Calculated properties

Crystal & Symmetry & Theory & Result \\
\hline
La2Pd3AuSn4 & P-4m2 & r²SCAN & imaginary part of the interband dielectric function at 0.5 eV 41; imaginary part of the interband dielectric function at 0.75 eV 32; imaginary part of the interband dielectric function at 1 eV 21; imaginary part of the interband dielectric function at 1.25 eV 17; imaginary part of the interband dielectric function at 1.5 eV 16; imaginary part of the interband dielectric function at 2 eV 15 \\
YZr4N6 & Cmcm & r²SCAN & color coordinate L* 52; a* value -2; CIELAB b* -12; CIELAB chroma C* 13 \\